DFT results

## SrSb2 (Cmm2)
r²SCAN+rVV10 results
lightness (L*): 75
color coordinate a*: -1
b* value: 3
chroma (C*ab): 3

## MgSc2Br6 (C2/m), sheet, 2 layers
r2SCAN results
E_vac − EF: 3.64 eV

## Mn2Ni4GaAl (P4/mmm), (112) surface, ending in Mn2Ni4GaAl over Mn2Ni4GaAl
r2SCAN results
E_surf: 1.78 J/m²

## lithium actinium silver oxide LiAc4AgO8 (#65)
r²SCAN shifted to the HSE06 gap results
long-wavelength refractive index: 2.12
high-frequency relative permittivity: 4.51
real refractive index (589 nm): 2.29
Δn (long-wavelength limit): 0.226
Δn at 589 nm: 0.280
photon energy at which the direct absorption coefficient reaches 1 μm⁻¹: 2.19 eV

## SrY5Ag6 (Cmmm)
r2SCAN results
absorption cross section per particle volume (C_abs/V) for a small sphere immersed in water, 400 to 700 nm: 35 μm²/μm³
absorption cross section per particle volume (C_abs/V) for a small sphere immersed in water, 700 to 1350 nm: 7.1 μm²/μm³

## Sc-Hf-Rh compound Sc3HfRh4 (#166)
r2SCAN results
remark: metallic, and in good metals electrons carry most of the heat
K/μ: 5.93
speed of longitudinal sound waves: 4.65 km s⁻¹
shear-wave speed cs: 1.73 km s⁻¹
vm: 1.96 km s⁻¹
Debye temperature (ΘD): 228 K
minimal lattice thermal conductivity (k_min): 0.69 W m-1 K-1

## Zr-Pd-Ag-Al compound ZrPdAgAl (#216)
r2SCAN results
reflectance (λ = 450 nm): 36 %
reflectance (λ = 550 nm): 43 %
reflectance (λ = 633 nm): 44 %
reflectance (λ = 650 nm): 47 %

## sodium copper oxide Na2CuO2 (#71)
r2SCAN results
mean atomic volume: 12.9 Å3/atom

## magnesium nickel tantalum oxide Mg2NiTa2O8 (#15), (001) surface, O termination above 2 O
r²SCAN+U results
magnetic moment within the atomic spheres of the uppermost Ni atoms: 1.67 μ_B

## Cu2SiSe3 (#9), at 300 K
r2SCAN results
phononic part of the thermal conductivity for heat flow along the crystallographic a axis: 3.6 W m-1 K-1
phonon thermal conductivity along b: 3.6 W m-1 K-1
lattice thermal conductivity along [001]: 3.8 W m-1 K-1

## Ge (#164), Ta_Ge defect, 1 in 36
r2SCAN results
remark: doubtful: the cell may not be fully relaxed
ΔV_atom/V_atom: 1.627 %

## Ag2CdSnSe3S (#8), p-type transport
HSE06 + spin-orbit coupling results
maximum power factor divided by relaxation time at 300 K: 13 ×10¹⁰ W/(m K² s)
maximum power factor divided by relaxation time at 600 K: 37 ×10¹⁰ W/(m K² s)
maximum power factor divided by relaxation time at 900 K: 61 ×10¹⁰ W/(m K² s)

## a-O-Ta (28.6 at.% Ta, balance O), Se_Ta defect, mean over sites
HSE06 results
remark: this method missed its lab check; a learned potential made the glass
vertical charge transition level above the VBM, charge 0 to +1: 0.44 eV
EC − Et, vertical transition 0 → +1: 4.46 eV
vertical charge transition level above the VBM, charge 0 to -1: 3.04 eV
EC − Et, vertical transition 0 → -1: 1.85 eV
vertical charge transition level above the VBM, charge -1 to 0: 0.30 eV
EC − Et, vertical transition -1 → 0: 4.58 eV

## magnesium zinc oxide MgZn3O4 (#8)
r2SCAN results
number of electrons in occupied 3d states per Zn atom: 9.9
zinc 3d band centre (filled states only, valence band top at zero): -4.43 eV
number of electrons in occupied 2p states per O atom: 5.4
oxygen 2p band centre (filled states only, valence band top at zero): -2.74 eV

## CuInHfTe2Se (#63)
r²SCAN+rVV10 results
mean atomic volume: 25.2 Å3/atom

## monoclinic LaTaO4(100)/cubic GaAs(110)
r²SCAN+rVV10 with HSE06 band edges results
hole barrier from LaTaO4 into GaAs: -3.95 eV
electron barrier from GaAs into LaTaO4: -0.259 eV

## Sr2FeSbO6 (#87), (001) surface, FeSbO4 termination above Sr2O2, from the bulk band edges
HSE06 results
E_vac − E_CBM: 2.97 eV

## Ca3(BO3)2 (#167)
r²SCAN+U ΔSCF, scaled to measurement results
estimated lowest 4f→5d absorption energy of Ce³⁺: 3.46 eV

## Tl2PbIn2Cl6 (C2/m)
r²SCAN+rVV10 results
electron effective mass for density of states calculations: 0.56 m0
Nc at 300 K: 1e+19 per cm³
CB1–CB2 separation: 0.73 eV
valence-band hole effective mass: 1.3 m0
hole DOS mass mdh: 2.8 m0
effective density of states for holes at T = 300 K: 1.1e+20 per cm³

## Pd8AsP2 (#8)
r2SCAN results
g(EF): 0.38 per eV per atom

## AgInOS (P21/c)
GAM results
mean atomic volume: 21.5 Å3/atom

## palladium phosphide PdP2 (#15), (100) surface
r2SCAN results
E_vac − EF: 5.25 eV

## Ca-In compound Ca6In5 (#71)
r2SCAN results
average volume of calcium atoms by Bader partitioning: 16.9 Å³
average volume of indium atoms by Bader partitioning: 46.8 Å³

## SnSe2 (P-3m1)
r²SCAN+rVV10 results
exfoliation energy normalised by in-plane area: 16.9 meV/Å²
E_exfoliation: 71 meV atom⁻¹
ionization potential of the 2D sheet: 6.33 eV

## marcasite-type FeP2 (#58), Se_P defect, in the growth that favours it most
r²SCAN with HSE06 band edges results
remark: further charges may be stable
defect formation enthalpy with the Fermi energy at midgap: 0.33 eV

## Zr2Pd2Bi (P4/mbm)
r2SCAN results
DOS(EF) (with SOC): 0.44 per eV per atom

## Mg-Ag-Sn compound Mg2Ag7Sn2 (#12)
r2SCAN results
lightness (L*): 85
color coordinate a*: 2
b* value: -1
chroma (C*ab): 2

## Ba-Ni-Ir-In compound Ba2NiIrIn4 (#38), (100) surface, In termination above BaIr
r2SCAN results
E_vac − EF: 3.56 eV

## CoPO4 (Pna21)
r²SCAN+U results
critical temperature for antiferromagnetic order: 47 K
T_MFA: 68 K
ΘCW: -88 K
magnon bandwidth W: 10 meV
largest spin-wave velocity: 5.1 km s⁻¹
lowest magnon propagation speed: 2.6 km s⁻¹

## cesium lanthanum molybdenum oxide CsLaMo2O8 (#164)
r2SCAN results
electron effective mass for density of states calculations: 3.0 m0
Nc at 300 K: 1.3e+20 per cm³
CB1–CB2 separation: 0.00 eV
valence-band hole effective mass: 5.7 m0
hole DOS mass mdh: 13 m0
effective density of states for holes at T = 300 K: 1.1e+21 per cm³

## zirconium sulfide Zr2S (#58), (100) surface, a half-occupied layer of S termination above Zr, S, Zr, Zr, Zr, ZrS, Zr, Zr, ZrS, Zr, Zr, Zr, S, Zr and 2 S
r2SCAN results
E_surf: 1.28 J/m²

## B2O3-II
PBEsol results
E_form: -2.49 eV/atom
experiment: B2O3 (phase not stated): formation enthalpy -1263 kJ/mol, or -2.618 eV/atom (298 K, crystalline)